First-principles data

copper tin oxide CuSn<sub>3</sub>O<sub>4</sub> in Pmm2 by TASK → calculated band gap 0.00 eV